Computed values

KZn4P3 [R-3m]
functional: r²SCAN
unit cell volume (hexagonal axes): 478.1 Å³
number of formula units Z: 3

CuGaSTe [I212121]
functional: HSE
unit-cell volume (16 atoms): 368.6 Å³